Computed values

Crystal & Symmetry & System & Method & Result \\
\hline
tetragonal MgZnSe2 & P-4m2 & zinc vacancy (V(Zn)), under the most favorable growth conditions for the defect & r2SCAN+rVV10 with HSE06 band edges & energy of defect formation with the Fermi level at the gap centre 1.62 eV \\
cubic calcium telluride (100) on top of cubic beryllium selenide (100) & - & - & r2SCAN+rVV10 with HSE06 band edges & ΔE_v (CaTe relative to BeSe) 0.111 eV; ΔE_c (CaTe relative to BeSe) -1.20 eV \\
orthorhombic Pd2PtTe2 & Ibam & - & hybrid DFT (HSE06) & calculated energy band gap 0.00 eV \\
YMoGe & P4/nmm & - & SevenNet-l3i5 (machine-learned potential) & heat of formation -0.55 eV atom⁻¹ \\